## Mg2NiAs2 (P6_3/mmc)
r2SCAN results
nearest-neighbour bond length d(Ni–As): 2.36 angstrom
nearest-neighbour bond length d(Mg–As): 2.68 angstrom

## Cs6Au3BrCl2 (C2/m)
r²SCAN+rVV10 results
nearest-neighbour bond length d(Cs–Cl): 3.46 angstrom
nearest-neighbour bond length d(Cs–Au): 3.53 angstrom
nearest-neighbour bond length d(Cs–Br): 3.55 angstrom

## LaAg6Zn6 (Immm)
r2SCAN results
nearest-neighbour Zn–Zn distance: 2.56 angstrom
nearest-neighbour bond length d(Ag–Zn): 2.69 angstrom
nearest-neighbour Ag–Ag distance: 2.75 angstrom
nearest-neighbour bond length d(La–Ag): 3.22 angstrom

## RbKAl2Br8 (R-3)
r²SCAN+rVV10 results
nearest-neighbour bond length d(Al–Br): 2.30 angstrom
nearest-neighbour bond length d(K–Br): 3.29 angstrom
nearest-neighbour bond length d(Rb–Br): 3.66 angstrom

## Rb2PaWO6 (Fm-3m)
r2SCAN results
nearest-neighbour bond length d(W–O): 1.97 angstrom
nearest-neighbour bond length d(Pa–O): 2.21 angstrom
nearest-neighbour bond length d(Rb–O): 2.96 angstrom

## VFeB (P-62m)
r2SCAN results
nearest-neighbour bond length d(Fe–B): 2.07 angstrom
nearest-neighbour bond length d(V–B): 2.29 angstrom

## Fr2TlRhF6 (Fm-3m)
r2SCAN results
nearest-neighbour bond length d(Rh–F): 2.00 angstrom
nearest-neighbour bond length d(Tl–F): 2.66 angstrom
nearest-neighbour bond length d(Fr–F): 3.31 angstrom

## Rb3Na(BO3)2 (P-3m1)
r2SCAN results
nearest-neighbour bond length d(B–O): 1.36 angstrom
nearest-neighbour bond length d(Na–O): 2.51 angstrom
nearest-neighbour bond length d(Rb–O): 2.85 angstrom

## Ti6Al2Ge (P-62m)
r2SCAN results
nearest-neighbour bond length d(Ti–Ge): 2.56 angstrom
nearest-neighbour bond length d(Ti–Al): 2.69 angstrom

## Rb2NaLiO2 (Ibam)
r²SCAN+rVV10 results
nearest-neighbour bond length d(Li–O): 2.12 angstrom
nearest-neighbour bond length d(Na–O): 2.31 angstrom
nearest-neighbour bond length d(Rb–O): 2.74 angstrom

## Y4PdIn3 (P4/mmm)
r2SCAN results
nearest-neighbour bond length d(Y–Pd): 3.03 angstrom
nearest-neighbour bond length d(Y–In): 3.27 angstrom

## Ac2H4Se (R-3m)
r2SCAN results
nearest-neighbour bond length d(Ac–H): 2.46 angstrom
nearest-neighbour bond length d(H–Se): 3.21 angstrom

## La8Y2In (C2/m)
r2SCAN results
nearest-neighbour bond length d(La–In): 3.58 angstrom
nearest-neighbour La–La distance: 3.59 angstrom
nearest-neighbour bond length d(La–Y): 3.64 angstrom

## EuReO4 (Cmcm)
r2SCAN results
nearest-neighbour bond length d(Re–O): 1.88 angstrom
nearest-neighbour bond length d(Eu–O): 2.40 angstrom

## PaNpO4 (R-3m)
r2SCAN results
nearest-neighbour bond length d(Pa–O): 2.20 angstrom
nearest-neighbour bond length d(Np–O): 2.43 angstrom

## C12H34Cl2N2O2 (P-1)
r²SCAN+rVV10 results
nearest-neighbour bond length d(H–O): 0.98 angstrom
nearest-neighbour bond length d(C–H): 1.09 angstrom
nearest-neighbour bond length d(C–N): 1.49 angstrom
nearest-neighbour bond length d(H–Cl): 2.14 angstrom